At the PBEsol level, In2ZnNb3 [P4/mmm] shows a unit cell volume (6 atoms) of 106.6 Å³.